## SnS/PbBi2Te4 bilayer
r2SCAN+rVV10 results
binding energy: 17.8 meV/Å²
spacing: 3.38 Å

## phosphorene/Bi2Te3 bilayer
r2SCAN+rVV10 results
binding energy: 16.6 meV/Å²
spacing: 3.49 Å
interface dipole: 0.0381 eV

## WSeTe/PbI2 bilayer
r2SCAN+rVV10 results
binding energy: 11.9 meV/Å²
spacing: 3.85 Å
interface dipole: 0.0172 eV

## WTe2/MoSi2N4 bilayer
r2SCAN+rVV10 results
binding energy: 19.0 meV/Å²
spacing: 3.62 Å
interface dipole: 0.132 eV

## W0.75Mo0.25Te2/MoTeS bilayer
r2SCAN+rVV10 results
remark: unreliable, as it has next to no gap
binding energy: 18.08 meV/Å²
spacing: 3.56 Å
interface dipole: -0.225 eV

## W0.75Mo0.25S2/MoS2 bilayer
r2SCAN+rVV10 results
binding energy: 17.8 meV/Å²
spacing: 3.41 Å
interface dipole: -0.00472 eV

## PdSe2/WSSe bilayer
r2SCAN+rVV10 results
binding energy: 15.99 meV/Å²
spacing: 3.393 Å
interface dipole: 0.066 eV

## arsenene/HfNCl bilayer
r2SCAN+rVV10 results
binding energy: 11.4 meV/Å²
spacing: 3.56 Å
interface dipole: 0.119 eV

## MoSTe/WSTe bilayer
r2SCAN+rVV10 results
binding energy: 18.14 meV/Å²
spacing: 3.957 Å
interface dipole: 0.009 eV

## SnS/Cu2WS4 bilayer
r2SCAN+rVV10 results
binding energy: 15.21 meV/Å²
spacing: 3.212 Å
interface dipole: -0.111 eV

## BiOI/WS2 bilayer
r2SCAN+rVV10 results
binding energy: 14.20 meV/Å²
spacing: 3.614 Å
interface dipole: -0.049 eV

## WTe2/PtTeSe bilayer
r2SCAN+rVV10 results
binding energy: 16.89 meV/Å²
spacing: 3.581 Å
interface dipole: -0.344 eV

## SiH/BiOBr bilayer
r2SCAN+rVV10 results
binding energy: 7.69 meV/Å²
spacing: 2.75 Å
interface dipole: 0.0202 eV

## TiNBr/In2Se3-tet bilayer
r2SCAN+rVV10 results
remark: unreliable, as it has next to no gap
binding energy: 11.00 meV/Å²
spacing: 3.498 Å
interface dipole: 0.28 eV

## PdSe2/ZrS2 bilayer
r2SCAN+rVV10 results
binding energy: 14.1 meV/Å²
spacing: 3.21 Å
interface dipole: -0.146 eV

## WSeS/WSe2 bilayer
r2SCAN+rVV10 results
binding energy: 17.62 meV/Å²
spacing: 3.473 Å
interface dipole: 0.048 eV